1. TaHfN (P3m1): the bands' velocities (r2SCAN, with PBEsol's spin-orbit correction) plasma energy in r2SCAN, with any correction for spin-orbit coupling 3.35 eV